formula	space group	theory	result
monoclinic Ge4SSe3	Pm, No. 6	rev-vdW-DF2	cell volume V 183.6 Å³; number of formula units Z 1
HfFe6Ge6-type GdMn6Ge6	-	PBE+U	conventional cell volume 190.8 Å³; number of formula units Z 1